Calculated properties

r2SCAN predicts that Zr₃Ni₃PdAs₄ (Pm, #6) has a plasma frequency ωp of 1.11 eV, an rms Fermi velocity ⟨v_F²⟩^(1/2) of 2.24 ×10⁵ m/s, an interconnect figure of merit ρλ of 95.9 ×10⁻¹⁶ Ω m², a lowest Drude plasma frequency of 0.80 eV, a maximum Drude plasma frequency of 1.24 eV and a resistivity–mean free path product along the best axis of 72.4 ×10⁻¹⁶ Ω m².
r²SCAN+rVV10 predicts that melt-quenched amorphous hafnium yttrium aluminum zirconium oxide (Hf₀.₄₈Y₀.₂₆Al₀.₂Zr₀.₀₆O₁.₇₇) (remark: a learned potential made the glass; this method failed its lab check; its conductivities tend to be low) has a harmonic Allen-Feldman heat conductivity at room temperature of 0.869 W/m-K and a thermal diffusivity α at room temperature of 0.349 mm²/s.
r2SCAN gives Ta₃Fe₄Ga (R3̄m, #166) a net magnetic moment μ of 0.0 μ_B/atom.
GAM predicts that NaLiPbGeBr3Cl3 (R3) (2 + 2 superlattice) has a formation energy per atom of -1.2 eV per atom.
r2SCAN predicts that Ba₂Pd₄As₃P (P4̄m2, #115) has a reflection dip wavelength λ_dip of 470 nm and a minimum reflectance of the dip of 21 %.
r²SCAN+U predicts that AmVSi₂O₇ (C2, #5) has a spontaneous magnetization of 0.71 T.
r2SCAN gives Pb4Hg2Se2TeS3 (C2) (on the lattice of Cd4Hg2Se2TeS3) a density of states N(E) averaged over approximately EF ± 0.4 eV of 0.229 states/eV per atom.
r²SCAN+rVV10 gives ordered CdTe₀.₈₇₅Se₀.₁₂₅ (F4̄3m, #216) a formation energy per atom of -0.5 eV per atom.
r²SCAN+rVV10 gives orthorhombic Ir₃Si₄(100) with a hexagonal Mg(0001) overlayer a work of separation of 2.27 J/m^2, a shortest nearest-neighbour distance across the interface of 2.67 Å and a work function difference (film minus the substrate) of -0.821 eV.
PET-OMAD-S (machine-learned potential) gives Cd₂GeSiAs₄ (I4̄, #82) (at 3 GPa) a softest optical mode frequency at q = 0 (negative if unstable) of 34.77 cm-1.
r²SCAN+rVV10 gives Y₆Pt₂Te₃S (C2/m, #12) a CIELAB lightness of 60, a color coordinate a* of -2, a b* of -8 and a CIELAB chroma of 8.
r2SCAN predicts that interstitial Cu in amorphous ZrSiO4 (mean over sites, Fermi level at the valence band's top, against fcc Cu) (remark: the same calculation in HSE06 failed its lab check; a learned potential made the glass) has a ΔEf (charge state +3) of -2.31 eV, a ΔEf (charge state +2) of -2.57 eV, a ΔEf (charge state +1) of -1.44 eV, a ΔEf (charge state 0) of 2.47 eV and a ΔEf (charge state -1) of 6.11 eV.
r²SCAN+rVV10 with HSE06 band edges gives LaAlO₃(112̄0) with a Fe(110) overlayer an n-SBH of 1.33 eV.
r²SCAN + spin-orbit coupling predicts that electrons as charge carriers in BaGaF₅ (P2₁2₁2₁, #19) has a S (600 K, doping 1e+18 cm⁻³) of -515 μV K⁻¹, a S (600 K, doping 1e+19 cm⁻³) of -319 μV K⁻¹ and a S (600 K, doping 1e+20 cm⁻³) of -140 μV K⁻¹.
r2SCAN predicts that the (100) surface of ZrCuGe2 (P4/nmm) (ending in ZrCuGe2 over ZrCuGe2) has a shift of the outer Zr atoms toward the vacuum, relative to the slab midplane of -0.14 Å, a shift of the outer Cu atoms toward the vacuum, relative to the slab midplane of -0.12 Å and a shift of the outer Ge atoms toward the vacuum, relative to the slab midplane of 0.04 Å.
r2SCAN predicts that ScFeRh₂ (P4/mmm, #123) has a DOS(EF) of 0.39 per eV per atom.